1. Fr3SbH2 (space group P-1): r²SCAN+rVV10 formation energy relative to the convex hull 7 meV per atom, ρ 5.65 g/cc, spin-orbit-corrected formation energy per atom -0.339 eV atom⁻¹
2. FeAs4 (space group C2/m): r2SCAN formation energy relative to the convex hull 12 meV per atom, energy of cohesion 3.30 eV atom⁻¹, ρ 6.52 g/cc
3. C12H19BO3 (space group P-1): r²SCAN+rVV10 formation energy relative to the convex hull 122 meV per atom, energy of cohesion 4.69 eV atom⁻¹, ρ 1.28 g/cc
4. gibbsite aluminum hydroxide (space group P21/c): r²SCAN+rVV10 formation energy relative to the convex hull 12 meV per atom, energy of cohesion 4.67 eV atom⁻¹, ρ 2.59 g/cc; vs measured: cohesive energy = 716.42 kcal/mol (enthalpy of atomisation at 298.15 K), density = 2420 kg/m³ (gibbsite, γ, 293 K)
5. NaTiI4 (space group P2/m): r²SCAN+U+rVV10 formation energy relative to the convex hull 20 meV per atom, ρ 4.48 g/cc, spin-orbit-corrected formation energy per atom -1.079 eV atom⁻¹
6. RaSe2F10 (space group C2/c): r²SCAN+rVV10 formation energy relative to the convex hull 0.0 meV per atom, energy of cohesion 3.64 eV atom⁻¹, ρ 5.09 g/cc, spin-orbit-corrected formation energy per atom -2.409 eV atom⁻¹
7. RbGeH3 (germylrubidium) (space group P21/m): r2SCAN formation energy relative to the convex hull 0.0 meV per atom, energy of cohesion 2.52 eV atom⁻¹, ρ 2.83 g/cc
8. Lu2Hf2O7 (lutetium hafnate) (space group C2/m): r2SCAN formation energy relative to the convex hull 129 meV per atom, energy of cohesion 7.47 eV atom⁻¹, ρ 7.92 g/cc, spin-orbit-corrected formation energy per atom -3.714 eV atom⁻¹; vs measured: Lu2Hf2O7 (disordered fluorite, Fm-3m): density = 9.4 g/cm³ (approximate value)
9. Rb2Sb4O11 (space group C2/m): r2SCAN formation energy relative to the convex hull 0.0 meV per atom, energy of cohesion 4.21 eV atom⁻¹, ρ 5.15 g/cc, spin-orbit-corrected formation energy per atom -1.671 eV atom⁻¹
10. Cu3CoO6 (space group Cmmm): r²SCAN+U (remark: One compound that might be among its lowest competing phases, Cu5Co19O32 (structure by analogy, space group R3m, with 56 atoms in its primitive cell), went uncalculated, so the energy above the hull may be too low) formation energy relative to the convex hull 87 meV per atom
11. KSrPuCl6 (space group P-31c): r²SCAN+rVV10 formation energy relative to the convex hull 75 meV per atom, energy of cohesion 4.16 eV atom⁻¹, ρ 3.30 g/cc, spin-orbit-corrected formation energy per atom -2.542 eV atom⁻¹
12. GdCr3(BO3)4 (space group R32): r²SCAN+U formation energy relative to the convex hull 9 meV per atom, ρ 4.66 g/cc
13. AgGaS2 (silver gallium sulfide) (space group Pna21): r2SCAN formation energy relative to the convex hull 0.0 meV per atom, energy of cohesion 3.54 eV atom⁻¹, ρ 4.65 g/cc; vs measured: AgGaS2 (chalcopyrite, I-42d): density = 4.72 g/cm³ (X-ray)
14. K3SnF9 (space group C2/c): r2SCAN formation energy relative to the convex hull 0.0 meV per atom, energy of cohesion 3.61 eV atom⁻¹, ρ 3.13 g/cc, spin-orbit-corrected formation energy per atom -2.557 eV atom⁻¹
15. CsRe(PO4)2 (space group P-3): r2SCAN formation energy relative to the convex hull 20 meV per atom, energy of cohesion 5.31 eV atom⁻¹, ρ 4.45 g/cc, spin-orbit-corrected formation energy per atom -2.167 eV atom⁻¹
16. Li2Sr4Si4ON8 (space group P4/mnc): r2SCAN formation energy relative to the convex hull 0.0 meV per atom, energy of cohesion 5.21 eV atom⁻¹, ρ 4.15 g/cc
17. Ag6MgMo10O33 (space group P1): r²SCAN+U formation energy relative to the convex hull 51 meV per atom, ρ 5.25 g/cc
18. Ag2SnSiS4 (space group Pmn21): r2SCAN formation energy relative to the convex hull 11 meV per atom, energy of cohesion 3.65 eV atom⁻¹, ρ 4.47 g/cc, spin-orbit-corrected formation energy per atom -0.462 eV atom⁻¹
19. Pb2(SO4)F2 (lead fluoride sulfate) (space group C2/c): r2SCAN formation energy relative to the convex hull 0.0 meV per atom, energy of cohesion 4.33 eV atom⁻¹, ρ 6.98 g/cc, spin-orbit-corrected formation energy per atom -1.830 eV atom⁻¹; vs measured: density = 6.96 g/cm³ (grandreefite, single crystal, calculated from X-ray cell)
20. C3H3O3F4 (space group C2/c): r²SCAN+rVV10 formation energy relative to the convex hull 175 meV per atom, energy of cohesion 4.52 eV atom⁻¹, ρ 2.07 g/cc
21. Tl2TbDyS4 (space group P2/m): r²SCAN+rVV10 (remark: 4f levels left out) formation energy relative to the convex hull 0.0 meV per atom, ρ 6.92 g/cc, spin-orbit-corrected formation energy per atom -1.700 eV atom⁻¹
22. Co3O3(PO4) (space group R3m): r²SCAN+U formation energy relative to the convex hull 69 meV per atom, ρ 4.34 g/cc
23. Cs3Cd2SnF9 (space group P-3m1): r2SCAN formation energy relative to the convex hull 44 meV per atom, energy of cohesion 3.70 eV atom⁻¹, ρ 5.33 g/cc, spin-orbit-corrected formation energy per atom -2.677 eV atom⁻¹
24. Sm3InS6 (space group Pnnm): r2SCAN (remark: 4f levels left out) formation energy relative to the convex hull 0.0 meV per atom, ρ 5.63 g/cc